We ran r2SCAN+rVV10 on AgBi2Sr (P4/nmm, tetragonal) and found that its colour CIELAB (L*) is 66, its colour CIELAB (a*) is 29, its colour CIELAB (b*) is 11 and its colour CIELAB (C*) is 31. When CuGa5O8 (F-43m, cubic) is calculated with r2SCAN meta-GGA, the colour CIELAB (L*) is 38, the colour CIELAB (a*) is -1, the colour CIELAB (b*) is -4 and the colour CIELAB (C*) is 4. When Sr2RhZn3Ge4 (P-4m2) is calculated with r2SCAN meta-GGA, the colour CIELAB (L*) is 75, the colour CIELAB (a*) is 4, the colour CIELAB (b*) is -5 and the colour CIELAB (C*) is 6. We ran r2SCAN meta-GGA on LaPd2Au (R-3m) and found that its colour CIELAB (L*) is 73, its colour CIELAB (a*) is 2, its colour CIELAB (b*) is 0.00 and its colour CIELAB (C*) is 2. We ran r2SCAN meta-GGA on CuNi4Rh3 (I4/mmm, tetragonal) and found that its colour CIELAB (L*) is 88, its colour CIELAB (a*) is 0.00, its colour CIELAB (b*) is 1 and its colour CIELAB (C*) is 1. We ran r2SCAN meta-GGA on MgYZn (P6_3/mmc, hexagonal) and found that its colour CIELAB (L*) is 76, its colour CIELAB (a*) is 1, its colour CIELAB (b*) is 0.00 and its colour CIELAB (C*) is 1. When TiTaS4 (C2/m) is calculated with r2SCAN+rVV10, the colour CIELAB (L*) is 68, the colour CIELAB (a*) is -4, the colour CIELAB (b*) is 16 and the colour CIELAB (C*) is 16. When As2Lu3Se (P-3m1, trigonal) is calculated with r2SCAN meta-GGA, the colour CIELAB (L*) is 59, the colour CIELAB (a*) is 0.00, the colour CIELAB (b*) is -6 and the colour CIELAB (C*) is 6. When skutterudite PrRu4Sb12 is calculated with r2SCAN meta-GGA, the colour CIELAB (L*) is 76, the colour CIELAB (a*) is -1, the colour CIELAB (b*) is -4 and the colour CIELAB (C*) is 4. When La2C3 (I-43d) is calculated with r2SCAN meta-GGA, the colour CIELAB (L*) is 68, the colour CIELAB (a*) is -8, the colour CIELAB (b*) is 18 and the colour CIELAB (C*) is 20. When CoNiAl2 (P4/mmm) is calculated with r2SCAN meta-GGA, the colour CIELAB (L*) is 68, the colour CIELAB (a*) is 7 and the colour CIELAB (C*) is 7. When Au3ZnZr (C2/m, monoclinic) is calculated with r2SCAN meta-GGA, the colour CIELAB (L*) is 78, the colour CIELAB (a*) is 0.00, the colour CIELAB (b*) is 2 and the colour CIELAB (C*) is 2. We ran r2SCAN meta-GGA on HfScZn4 (Pmmm, orthorhombic) and found that its colour CIELAB (L*) is 75, its colour CIELAB (a*) is 4, its colour CIELAB (b*) is 7 and its colour CIELAB (C*) is 8. When AgGe2Sc (P4/mmm, tetragonal) is calculated with r2SCAN meta-GGA, the colour CIELAB (L*) is 83, the colour CIELAB (a*) is 0.00, the colour CIELAB (b*) is 0.00 and the colour CIELAB (C*) is 0.00. We ran r2SCAN meta-GGA on Heusler Cu2InTi (Fm-3m, cubic) and found that its colour CIELAB (L*) is 66, its colour CIELAB (a*) is 6, its colour CIELAB (b*) is -1 and its colour CIELAB (C*) is 6. When PdPu (Pnma, orthorhombic) is calculated with r2SCAN meta-GGA, the colour CIELAB (L*) is 78, the colour CIELAB (a*) is -1, the colour CIELAB (b*) is 5 and the colour CIELAB (C*) is 6. We ran r2SCAN meta-GGA on Ag2Zn3 (R-3m) and found that its colour CIELAB (L*) is 90, its colour CIELAB (a*) is 2, its colour CIELAB (b*) is -1 and its colour CIELAB (C*) is 2. We ran r2SCAN meta-GGA on Al12PdSc3 (P4/mmm, tetragonal) and found that its colour CIELAB (L*) is 84, its colour CIELAB (a*) is -1, its colour CIELAB (b*) is 2 and its colour CIELAB (C*) is 2. When AuNiSn2 (Pmmn, orthorhombic) is calculated with r2SCAN meta-GGA, the colour CIELAB (L*) is 84, the colour CIELAB (a*) is 1, the colour CIELAB (b*) is 3 and the colour CIELAB (C*) is 3. When In2Mg8Sb (C2/m, monoclinic) is calculated with r2SCAN meta-GGA, the colour CIELAB (L*) is 91, the colour CIELAB (a*) is 0.00, the colour CIELAB (b*) is -1 and the colour CIELAB (C*) is 1. When CaScZn4 (F-43m) is calculated with r2SCAN meta-GGA, the colour CIELAB (L*) is 86, the colour CIELAB (a*) is -4, the colour CIELAB (b*) is 33 and the colour CIELAB (C*) is 34. When MoOsTa6 (I4/mmm, tetragonal) is calculated with r2SCAN meta-GGA, the colour CIELAB (L*) is 77, the colour CIELAB (a*) is 4, the colour CIELAB (b*) is 1 and the colour CIELAB (C*) is 4. When AgAu3Zn5 (P6_3/mcm, hexagonal) is calculated with r2SCAN meta-GGA, the colour CIELAB (L*) is 91, the colour CIELAB (a*) is 0.00, the colour CIELAB (b*) is 2 and the colour CIELAB (C*) is 2. When Al2GaZn5 (Immm, orthorhombic) is calculated with r2SCAN meta-GGA, the colour CIELAB (L*) is 96, the colour CIELAB (a*) is 0.00, the colour CIELAB (b*) is 0.00 and the colour CIELAB (C*) is 0.00.